{"formula": "half-Heusler MnAuSn", "xc": "DFT-r2SCAN", "log moment slope with log volume": 0.29, "hydrostatic bulk modulus [GPa]": 91.5}
{"formula": "N3 Sc4 Si1", "sg": "No. 194", "case": "(20-21) slab", "xc": "DFT-r2SCAN", "surface energy [J/m²]": 1.85}
{"formula": "Cmcm ScGe(111) on R-3m RbLuO2(10-11)", "xc": "r2SCAN+rVV10", "shortest distance across [Å]": 1.94, "interface dipole [eV]": 4.29}
{"formula": "intermetallic Ru4PtNi", "sg": "No. 6", "case": "Pm ordering", "xc": "MACE-MPA-0 (machine-learned potential)", "energy relative to the Amm2 order [meV/atom]": -17.78}
{"formula": "C1 Ge6 Si1", "sg": "No. 156", "case": "-2.4% equibiaxial strain in (0001)", "xc": "N12", "volume [Å³ per atom]": 18.7}
{"formula": "perovskite LaLuO3", "xc": "MACE-MPA-0+D3(BJ) (machine-learned potential)", "volume [Å³ per atom]": 14.3}
{"formula": "intermetallic Ba2Pt4ZnIn3", "sg": "No. 115", "xc": "DFT-r2SCAN", "unscreened plasma energy of free electrons [eV]": 4.44, "least unscreened plasma energy over polarisations [eV]": 3.16, "lowest plasmon [eV]": 10.50, "plasmonic quality −ε1/ε2 at 633 nm": 0.62, "sunlight absorbed by an opaque piece [%]": 38, "daylight through a 10 nm film [%]": 38}
{"formula": "C1 Hf3 Si1", "sg": "No. 63", "xc": "Eliashberg theory (on r2SCAN's linear response, with PBEsol's spin-orbit correction)", "Sommerfeld coefficient γ in r2SCAN, with any correction for spin-orbit coupling [mJ/(mol K²)]": 7.93, "superconducting temperature by anisotropic Eliashberg theory in r2SCAN, with any correction for spin-orbit coupling [K]": 0.4, "electron-phonon coupling λ in r2SCAN, with any correction for spin-orbit coupling": 0.41, "superconducting temperature by isotropic Eliashberg theory in r2SCAN, with any correction for spin-orbit coupling [K]": 0.4, "London penetration depth without defects in r2SCAN, with any correction for spin-orbit coupling [nm]": 59, "coherence length without defects in r2SCAN, with any correction for spin-orbit coupling [nm]": 1083}
{"formula": "NaCu4(AsO4)3", "sg": "C2/c", "xc": "DFT-r2SCAN", "calculated least direct gap [eV]": 1.20}
{"formula": "BaPt2SnAs (barium platinum tin arsenide)", "sg": "No. 11", "xc": "DFT-r2SCAN", "plasma frequency [eV]": 4.04, "rms Fermi velocity [×10⁵ m/s]": 6.10, "resistivity times mean free path [×10⁻¹⁶ Ω m²]": 19.9, "lowest plasma frequency [eV]": 2.32, "highest plasma frequency [eV]": 4.94, "resistivity times mean free path along best axis [×10⁻¹⁶ Ω m²]": 13.6}
{"formula": "ordered In0.125Ga0.875Sb", "sg": "No. 216", "case": "pair of Ga_In and In_Ga antisite defects, charge: 0", "xc": "r2SCAN+rVV10", "energy to exchange two nearby atoms [eV]": -0.18}
{"formula": "B2 Ca1 O6 Si1", "sg": "No. 148", "case": "Ho_Ca", "xc": "r2SCAN with HSE06 band edges", "unpaired electrons outside 4f shells (charge +1)": 0.00, "unpaired electrons outside 4f shells (charge 0)": 1, "unpaired electrons outside 4f shells (charge -1)": 0.00, "unpaired electrons outside 4f shells (charge -2)": 1, "unpaired electrons outside 4f shells (charge -3)": 0.00}
{"formula": "BaPdCl5 (barium palladium chloride)", "sg": "No. 71", "xc": "r2SCAN+rVV10", "hole density of states mass [m_e]": 2.6, "effective density of valence states at 300 K [per cm³]": 1e+20, "distance to the next valence band of its spin [eV]": 1.04}
{"formula": "chalcopyrite ZnSnAs2", "case": "holes", "xc": "HSE06 + SOC", "highest power factor over relaxation time (300 K) [×10¹⁰ W/(m K² s)]": 7.8, "highest power factor over relaxation time (600 K) [×10¹⁰ W/(m K² s)]": 28, "highest power factor over relaxation time (900 K) [×10¹⁰ W/(m K² s)]": 55}
{"formula": "SrPd2Si2 (strontium palladium silicide)", "sg": "No. 129", "case": "strained +2.25% in shear between [001] and [110]", "xc": "AM05", "density of states within about 0.2 eV of the Fermi level [states/eV per atom]": 0.455}
{"formula": "C4H7N3Se2", "sg": "P21/c", "xc": "r2SCAN+D3(BJ)", "remark": "doubtful: the cells may differ in a second way, such as a distortion that only some of them made, so their differences needn't come from the stated change", "hole mass (harmonic mean over directions) [m_e]": 1.061}